Simulation summary

formula & space group & theory & result \\
\hline
Y$_{16}$Se$_{16}$F$_{15}$ & Pm & r2SCAN shifted to the HSE06 gap & linear absorption coefficient (direct transitions, 589 nm) 0.47 per μm \\
pyrite-type ruthenium ditelluride & - & r2SCAN shifted to the HSE06 gap & linear absorption coefficient (direct transitions, 589 nm) 5.8 per μm; photovoltaic efficiency limit of a 0.5 μm film from direct optical transitions 16.1 % \\
Rb2WBr6 & C2/m & r2SCAN+U+rVV10 shifted to the HSE06 gap & linear absorption coefficient (direct transitions, 589 nm) 7.3 per μm; photovoltaic efficiency limit of a 0.5 μm film from direct optical transitions 19.0 % \\
BiCu3Co4O12 & Im-3 & r2SCAN+U shifted to the HSE06 gap & linear absorption coefficient (direct transitions, 589 nm) 0.45 per μm; photovoltaic efficiency limit of a 0.5 μm film from direct optical transitions 17.0 % \\
SrCaSn & F$\bar{4}$3m & r2SCAN shifted to the HSE06 gap & linear absorption coefficient (direct transitions, 589 nm) 14 per μm; photovoltaic efficiency limit of a 0.5 μm film from direct optical transitions 31.3 % \\
cubic perovskite cesium tin chloride & - & r2SCAN shifted to the HSE06 gap + spin-orbit coupling & linear absorption coefficient (direct transitions, 589 nm) 7.6 per μm; photovoltaic efficiency limit of a 0.5 μm film from direct optical transitions 22.6 % \\
Rb$_2$TiAt$_6$ & Fm$\bar{3}$m & r2SCAN+rVV10 shifted to the HSE06 gap & linear absorption coefficient (direct transitions, 589 nm) 55 per μm; photovoltaic efficiency limit of a 0.5 μm film from direct optical transitions 29.4 % \\